GaS on WSe2 was studied in r²SCAN+rVV10, where its binding energy E_b equals 14.91 meV Å⁻², its d_interlayer equals 3.516 angstrom and its interface dipole potential step equals -0.02 eV.
the PtSTe/PbI2 vdW heterojunction was studied in r²SCAN+rVV10, where its binding energy E_b equals 10.72 meV Å⁻², its d_interlayer equals 3.838 angstrom and its interface dipole potential step equals 0.032 eV.
Within r²SCAN+rVV10, the WTe2/WS2 vdW heterojunction is found to have a binding energy E_b of 17.62 meV Å⁻², a d_interlayer of 3.666 angstrom and an interface dipole potential step of -0.069 eV.
the MoSeTe/MoSi2N4 vdW heterojunction was studied in r²SCAN+rVV10, where its binding energy E_b equals 18.98 meV Å⁻², its d_interlayer equals 3.626 angstrom and its interface dipole potential step equals 0.128 eV.
Within r²SCAN+rVV10, the PtTeSe/ZrNBr vdW heterojunction is found to have a binding energy E_b of 13.6 meV Å⁻², a d_interlayer of 3.48 angstrom and an interface dipole potential step of 0.138 eV.
Within r²SCAN+rVV10, ZrSe3 on ZrSe2 is found to have a binding energy E_b of 14.89 meV Å⁻², a d_interlayer of 3.477 angstrom and an interface dipole potential step of -0.097 eV.
the GaS/HfNBr vdW heterojunction was studied in r²SCAN+rVV10, where its binding energy E_b equals 13.4 meV Å⁻², its d_interlayer equals 3.55 angstrom and its interface dipole potential step equals 0.0334 eV.
Within r²SCAN+rVV10, CH on MoS2 is found to have a binding energy E_b of 15.6 meV Å⁻², a d_interlayer of 2.76 angstrom and an interface dipole potential step of -0.0994 eV.
Within r²SCAN+rVV10, the LaOI/PbFI vdW heterojunction is found to have a binding energy E_b of 9.49 meV Å⁻², a d_interlayer of 3.85 angstrom and an interface dipole potential step of 6.42e-05 eV.
the SbI3/SnS vdW heterojunction was studied in r²SCAN+rVV10, where its binding energy E_b equals 13.62 meV Å⁻², its d_interlayer equals 3.539 angstrom and its interface dipole potential step equals -0.005 eV.
the MoSTe/HfSe2 vdW heterojunction was studied in r²SCAN+rVV10 (remark: unreliable, as it has next to no gap), where its binding energy E_b equals 16.0 meV Å⁻² and its d_interlayer equals 3.70 angstrom.
the GaS/BiBrTe vdW heterojunction was studied in r²SCAN+rVV10, where its binding energy E_b equals 11.8 meV Å⁻² and its d_interlayer equals 3.65 angstrom.